formula	symmetry	theory	result
Sn₄SI₆	C2/m	r²SCAN+rVV10	unit cell volume 1576 Å³; number of formula units Z 4
ordered Ga₀.₂Al₀.₈As	Imm2	DFT (r2SCAN)	unit cell volume 457.2 Å³; number of atoms in the cell 20; volume per atom 22.86 Å³
Tl₃BaCdTa₃O₁₄	R3̄m	DFT (PBEsol)	volume of the conventional unit cell (hexagonal axes, Z = 3) 889.7 Å³; volume per atom 13.48 Å³
magnesium mercury zinc selenide Mg₃HgZn₄Se₈	P3m1	BEEF-vdW	conventional cell volume 419.1 Å³; number of formula units Z 1; volume per atom 26.19 Å³
beryllium copper gallium selenide Be₂CuGaSe₄	I4̄2m	DFT (PBEsol)	volume of the unit cell 308.1 Å³; number of atoms in the cell 16
GaNbO4	Cmmm	DFT (r2SCAN)	conventional cell volume 130.6 Å³; number of atoms in the cell 12
barium bismuth copper selenide BaBiCuSe₃	Cmcm	MACE-MPA-0 (machine-learned potential)	volume of the unit cell 662.2 Å³; number of formula units Z 4
Sn₃GeO₈	C2/m	CHGNet 0.3.0+D3(BJ) (machine-learned potential)	volume of the conventional unit cell 279.7 Å³; number of formula units Z 2
Mn₄GeSe₂	I4/mmm	r²SCANh	cell volume 312.6 Å³; number of formula units Z 2
NbRuNiAl	I-4m2	hybrid DFT (HSE06)	unit cell volume (Z = 2) 110.9 Å³; volume per atom 13.86 Å³
intermetallic Ti₃AuAl₂	P4/mmm	DFT (r2SCAN)	unit cell volume (Z = 1) 97.28 Å³
TiSn3O8	Immm	DFT (PBE)	cell volume V (24 atoms) 290.6 Å³; volume per atom 12.11 Å³
intermetallic Lu₂Pt₂Sn	P4₂/mnm	DFT (r2SCAN)	unit cell volume (20 atoms) 415.8 Å³
intermetallic WRu	Pm3̄m	SCAN	cell volume V (2 atoms) 29.14 Å³
Ca2HfGeO6	P4/mmm	DFT (PBE)	unit cell volume (Z = 1) 124.1 Å³
NaScPd6	P4/mmm	DFT (r2SCAN)	unit-cell volume 126.0 Å³; number of atoms in the cell 8